{"compound": "Cr-Fe-Pd compound CrFe3Pd6", "space_group": "P21/m", "method": "DFT-r2SCAN", "Cr 3d PDOS at E_F (states/eV/Cr atom)": 0.91, "Fe 3d PDOS at E_F (states/eV/Fe atom)": 0.79, "Pd 4d PDOS at E_F (states/eV/Pd atom)": 0.32}
{"compound": "NaHgPO4", "space_group": "Cmcm", "system": "at T = 300 K", "method": "DFT-r2SCAN", "frequency at which the normalised accumulated lattice thermal conductivity for 100 nm crystallites reaches 50% [cm-1]": 64}
{"compound": "thallium scandium gallium iodide (Tl2ScGaI6)", "space_group": "R3", "method": "r²SCAN+rVV10", "mean atoms-in-molecules (AIM) basin volume for Tl [Å³]": 35.7, "mean atoms-in-molecules (AIM) basin volume for Sc [Å³]": 11.5, "mean atoms-in-molecules (AIM) basin volume for Ga [Å³]": 23.0, "mean atoms-in-molecules (AIM) basin volume for I [Å³]": 48.8}
{"compound": "rubidium terbium bismuth sulfide (Rb4Tb3BiS8)", "space_group": "R-3m", "method": "r²SCAN+rVV10", "remark": "4f levels left out", "energy above the convex hull [meV/atom]": 1, "theoretical density [g/cm³]": 4.85, "SOC-corrected formation energy [eV/atom]": -1.847}
{"compound": "Zr-Ti compound Zr3Ti2", "space_group": "C2/c", "method": "DFT-r2SCAN", "interband imaginary permittivity ε″ at 0.5 eV": 65, "interband imaginary permittivity ε″ at 0.75 eV": 70, "interband imaginary permittivity ε″ at 1 eV": 51, "interband imaginary permittivity ε″ at 1.25 eV": 41, "interband imaginary permittivity ε″ at 1.5 eV": 35, "interband imaginary permittivity ε″ at 2 eV": 27}
{"compound": "C14H10", "space_group": "P21", "method": "DFT-HSE06", "calculated band gap [eV]": 3.6}
{"compound": "Ga2SiSe", "space_group": "I-42d", "system": "conduction-band electrons", "method": "HSE06+SOC", "maximum PF/τ at 300 K with a Seebeck coefficient of at least 100 μV/K in magnitude [×10¹⁰ W/(m K² s)]": 17, "maximum PF/τ at 600 K with a Seebeck coefficient of at least 100 μV/K in magnitude [×10¹⁰ W/(m K² s)]": 61}
{"compound": "Li2MgB4C4", "space_group": "P2/c", "method": "DFT-HSE06", "calculated minimum direct band gap [eV]": 1.96}
{"compound": "calcium telluride (CaTe2)", "space_group": "I4/mcm", "system": "conduction-band electrons", "method": "HSE06+SOC", "S at carrier concentration 1e+18 cm⁻³ and T = 600 K [μV K⁻¹]": -607, "S at carrier concentration 1e+19 cm⁻³ and T = 600 K [μV K⁻¹]": -536, "S at carrier concentration 1e+20 cm⁻³ and T = 600 K [μV K⁻¹]": -342, "S at carrier concentration 1e+21 cm⁻³ and T = 600 K [μV K⁻¹]": -164}
{"compound": "cerium osmium boride (CeOs4B4)", "space_group": "P42/n", "system": "at T = 600 K", "method": "DFT-r2SCAN", "κ_lat (a axis) [W/(m·K)]": 5.8, "lattice thermal conductivity along [010] [W/(m·K)]": 5.8, "κ_L along c [W/(m·K)]": 11}
{"compound": "MgAu2Zn", "space_group": "P4/mmm", "method": "DFT-r2SCAN", "CIE L*": 91, "CIELAB a* (+ red, − green)": 0.00, "CIELAB yellow-blue coordinate b*": -3, "chroma (C*_ab)": 3}
{"compound": "CdGaSbTe", "space_group": "R3m", "method": "r²SCAN+rVV10", "formation energy per atom [eV/atom]": -0.3}
{"compound": "Y3Mg3CuAuAl", "space_group": "P-6", "method": "DFT-r2SCAN", "product of resistivity and electron mean free path along the least favourable axis [×10⁻¹⁶ Ω m²]": 70.6}
{"compound": "AlSiCN", "space_group": "P3m1", "system": "temperature: 300, mass of: Si, mass: 73.0", "method": "Boltzmann equation in r²SCAN, with Si's mass set to 73", "Tr(κ_ph)/3 at T = 300 K from the phonon Boltzmann equation at the r2SCAN level, with one atomic species assigned a different mass [W/(m·K)]": 251.37, "largest eigenvalue of κ_lat (r2SCAN, phonon BTE, T = 300 K, one element's mass altered) [W/(m·K)]": 289.71, "lowest directional κ_L at 300 K (r2SCAN, phonon BTE, mass of one element altered) [W/(m·K)]": 174.68, "κ_lat anisotropy ratio (max/min) at 300 K from the r2SCAN phonon BTE with mass substitution on a single element": 1.66, "mean phonon thermal conductivity of the isotopically pure crystal at 300 K from the Boltzmann transport equation in r2SCAN, with the mass of one element altered [W/(m·K)]": 280.46, "mean fractional linewidth ⟨Γ/ω⟩ at T = 300 K from the phonon BTE (r2SCAN, one element assigned a different mass) [%]": 0.22}
{"compound": "calcium lanthanum yttrium arsenide (CaLaY2As4)", "space_group": "P2/m", "method": "r²SCAN+rVV10", "⟨q_Bader⟩(Ca) [e]": 1.43, "⟨q_Bader⟩(La) [e]": 1.66, "⟨q_Bader⟩(Y) [e]": 1.82, "⟨q_Bader⟩(As) [e]": -1.68}
{"compound": "Ba6Ga2I3Br", "space_group": "C2/m", "method": "r²SCAN+rVV10", "⟨q_Bader⟩(Ba) [e]": 1.23, "⟨q_Bader⟩(Ga) [e]": -1.89, "⟨q_Bader⟩(I) [e]": -0.89, "⟨q_Bader⟩(Br) [e]": -0.91}
{"compound": "indium phosphide (InP5)", "space_group": "Pmc21", "method": "r²SCAN+rVV10", "m_e* [mₑ]": 0.48}
{"compound": "antifluorite K2S(110) deposited on tetragonal CuInSe2(110), fit 2", "method": "r²SCAN+rVV10", "interface separation energy [J m-2]": 0.653, "d_min (film–substrate) [Å]": 2.16, "interfacial dipole energy [eV]": -1.86}
{"compound": "La3NiAu", "space_group": "C2/m", "method": "DFT-r2SCAN", "total spin moment (SOC included) [μB per formula unit]": 0.61}
{"compound": "Zr6GeP2", "space_group": "P-62m", "method": "DFT-r2SCAN", "density of states at the Fermi energy [per eV per atom]": 0.26}
{"compound": "Mg-Ag-Ga compound MgAg5Ga2", "space_group": "I4/mmm", "method": "DFT-r2SCAN", "density of states at the Fermi energy [per eV per atom]": 0.30}
{"compound": "Na3PdH4", "space_group": "Pmn21", "method": "DFT-r2SCAN", "⟨q_Bader⟩(Na) [e]": 0.81, "⟨q_Bader⟩(Pd) [e]": -0.48, "⟨q_Bader⟩(H) [e]": -0.49}
{"compound": "CuNbO3", "space_group": "P21/c", "system": "holes", "method": "r²SCAN+SOC", "remark": "The undoped crystal's own electrons and holes change the coefficient by 10 μV/K or more up to 10¹⁸ per cm³ at 600 K and up to 10²⁰ at 900 K, and the second set's often at heavier doping and lower temperature too. Those values, of which some even have their sign reversed, hang on the gap, and on giving electrons and holes the same relaxation time. r2SCAN usually makes a gap too narrow. HSE06 gives these bands a gap of 1.80 eV", "S at carrier concentration 1e+18 cm⁻³ and T = 600 K [μV K⁻¹]": 542, "S at carrier concentration 1e+19 cm⁻³ and T = 600 K [μV K⁻¹]": 597, "S at carrier concentration 1e+20 cm⁻³ and T = 600 K [μV K⁻¹]": 402, "S at carrier concentration 1e+21 cm⁻³ and T = 600 K [μV K⁻¹]": 205}
{"compound": "Ca-Rh-Pt-Sn compound Ca2RhPtSn4", "space_group": "Amm2", "method": "DFT-r2SCAN", "interband imaginary permittivity ε″ at 0.5 eV": 39, "interband imaginary permittivity ε″ at 0.75 eV": 26, "interband imaginary permittivity ε″ at 1 eV": 23, "interband imaginary permittivity ε″ at 1.25 eV": 21, "interband imaginary permittivity ε″ at 1.5 eV": 17, "interband imaginary permittivity ε″ at 2 eV": 16}